intermetallic Hf3Pb2 (P4/mbm) / MS-B86bl / cell volume V (Z = 2) 228.9 Å³
intermetallic Mg4Pd15Cu (P4/mmm) / r2SCAN meta-GGA / volume of the conventional unit cell 299.6 Å³ / number of atoms in the cell 20
intermetallic AgIn2NiBi2 (F222) / DFT-LDA / cell volume V 517.0 Å³ / number of formula units Z 4
lanthanum copper manganese sulfide (La4Cu6MnS10) (P-1) / HSEsol / unit cell volume (Z = 1) 395.4 Å³ / volume per atom 18.83 Å³
KICl2 (P63/mmc) / r2SCAN+SOC / unit cell volume (8 atoms) 333.8 Å³ / volume per atom 41.72 Å³
Cd2MgTe3 (I-4m2) / PET-OMat-S (machine-learned potential) / cell volume V (12 atoms) 428.6 Å³ / volume per atom 35.72 Å³
Hf2Sn (I4/mmm) / HSE06 hybrid DFT / conventional cell volume 130.7 Å³ / number of atoms in the cell 6
intermetallic Ba2Zn (I4/mmm) / r2SCAN meta-GGA / cell volume V (Z = 2) 261.9 Å³
lanthanum ruthenium germanide (LaRu2Ge2) (I4/mmm) / PET-OMat-S (machine-learned potential) / conventional cell volume 190.8 Å³ / number of atoms in the cell 10 / volume per atom 19.08 Å³
Cd4ZnSe2S3 (P1) / HSE06 hybrid DFT / unit-cell volume 255.9 Å³ / number of formula units Z 1 / volume per atom 25.59 Å³
intermetallic Y2ZrIr3 (P-3m1) / r2SCAN+SOC / cell volume 115.7 Å³ / number of formula units Z 1
andalusite (Al2SiO5) / r2SCAN meta-GGA / cell volume (32 atoms) 342.1 Å³ / volume per atom 10.69 Å³
indium selenide (In3Se) (R-3m) / r2SCAN+rVV10 / unit cell volume (hexagonal axes, Z = 3) 313.6 Å³
intermetallic IrRhAl6 (P-6m2) / PET-OMAD-S (machine-learned potential) / unit cell volume (8 atoms) 114.1 Å³
intermetallic LaMg2Cu2 (C2/m) / r2SCAN meta-GGA / volume of the unit cell 217.6 Å³ / number of atoms in the cell 10
Y8CoAg2 (C2/m) / GGA-PBEsol / conventional cell volume (Z = 2) 561.0 Å³ / volume per atom 25.50 Å³
CdSnCl6 (R-3) / HSE06 hybrid DFT / cell volume (hexagonal axes) 612.7 Å³ / number of formula units Z 3 / volume per atom 25.53 Å³
intermetallic Cu4AuAl (C2/m) / r2SCAN meta-GGA / cell volume V 155.4 Å³ / number of formula units Z 2
intermetallic Hf3Mn3Ru4Ir2 (P4/mmm) / HSE06 hybrid DFT / unit cell volume (Z = 1) 186.4 Å³ / volume per atom 15.54 Å³
GeMn2F6 (P-31m) / HSE06 hybrid DFT / unit cell volume 125.9 Å³ / number of atoms in the cell 9
francium beryllium arsenide (FrBe4As3) (P4/mmm) / r2SCAN meta-GGA / unit cell volume (Z = 1) 154.1 Å³ / volume per atom 19.26 Å³
KNbSe3 (Pna21) / r2SCAN meta-GGA / cell volume V 566.8 Å³ / number of formula units Z 4 / volume per atom 28.34 Å³
ordered Hf0.5Zr0.5H2S2 (C2/m) / rVV10 / cell volume (20 atoms) 382.0 Å³
ordered AuI0.5Br0.5 (C2/m) / r2SCAN+D4 / volume of the conventional unit cell 498.7 Å³ / number of atoms in the cell 16
zirconium titanium carbide (ZrTi2C) (Cmmm) / OFR2 / unit cell volume 125.6 Å³ / number of atoms in the cell 8 / volume per atom 15.70 Å³
Ca5CdO6 (P2/m) / GGA-PBE / volume of the unit cell (Z = 1) 168.7 Å³
La2PbBi (Pmmn) / r2SCAN+rVV10 / unit cell volume (Z = 4) 557.9 Å³
BAl3P3As (P3m1) / GFN1-xTB (tight binding) / volume of the conventional unit cell 153.1 Å³ / number of atoms in the cell 8 / volume per atom 19.14 Å³
cadmium tin oxide (CdSn3O4) (P4mm) / rev-vdW-DF2 / unit-cell volume 144.3 Å³ / number of formula units Z 1 / volume per atom 18.04 Å³
RuAgCuIn (Pmmm) / AM05 / volume of the conventional unit cell 60.92 Å³ / number of atoms in the cell 4
intermetallic Co2Cu (P-3m1) / EAM (force field) / unit cell volume 34.07 Å³ / number of atoms in the cell 3
zirconium cadmium oxide (Zr4Cd2O) (P-1) / HSE06 hybrid DFT / unit-cell volume 135.8 Å³ / number of formula units Z 1